| crystal | symmetry | case | functional | mean lattice thermal conductivity at 300 K by the Boltzmann equation in a learned potential [W/(m K)] | lattice thermal conductivity in its best direction at 300 K by the Boltzmann equation in a learned potential [W/(m K)] | lattice thermal conductivity in its worst direction at 300 K by the Boltzmann equation in a learned potential [W/(m K)] | ratio of the best direction's lattice thermal conductivity to the worst's at 300 K by the Boltzmann equation in a learned potential | mean lattice thermal conductivity with one isotope of each element at 300 K by the Boltzmann equation in a learned potential [W/(m K)] | mean width of the phonons, as a share of their frequency, at 300 K by the Boltzmann equation in a learned potential [%] |
|---|---|---|---|---|---|---|---|---|---|
| RuP2 | Pnnm, no. 58 | temperature: 300, grain: 50 | Boltzmann equation in PET-MAD, on a structure that the potential relaxed and DFT didn't | 22.67 | 24.26 | 20.9 | 1.16 | 24.01 | 0.6 |
| KAlSiS4 | I222 | temperature: 300 | Boltzmann equation in PET-MAD, on a structure that the potential relaxed and DFT didn't | 2.85 | 7.32 | 0.55 | 13.33 | 2.89 | 3.8 |
| Be2SrAs2 | I4/mmm, no. 139 | temperature: 300, grain: 50 | Boltzmann equation in PET-MAD, on a structure that the potential relaxed and DFT didn't | 8.01 | 10.04 | 3.94 | 2.55 | 8.03 | 1.3 |
| AcBr3 | P63/m, no. 176 | temperature: 300 | Boltzmann equation in PET-MAD, on a structure that the potential relaxed and DFT didn't | 0.98 | 1.52 | 0.72 | 2.12 | 0.99 | 3.7 |
| Hg2PbS2Br2 | I212121, no. 24 | temperature: 300 | Boltzmann equation in PET-MAD, on a structure that the potential relaxed and DFT didn't | 0.32 | 0.36 | 0.30 | 1.19 | 0.33 | 6.4 |
| SnAlK | P63/mmc, no. 194 | temperature: 300, grain: 50 | Boltzmann equation in PET-MAD, on a structure that the potential relaxed and DFT didn't | 5.01 | 6.85 | 1.34 | 5.12 | 5.16 | 1.9 |
| Th2La2O7 | P-4m2, no. 115 | temperature: 300 | Boltzmann equation in PET-OMat, on a structure that the potential relaxed and DFT didn't | 4.03 | 5.20 | 1.70 | 3.06 | 4.03 | 3.8 |
| WTeO6 | R-3 | temperature: 300 | Boltzmann equation in PET-MAD, on a structure that the potential relaxed and DFT didn't | 25.51 | 31.40 | 22.56 | 1.39 | 25.74 | 1.3 |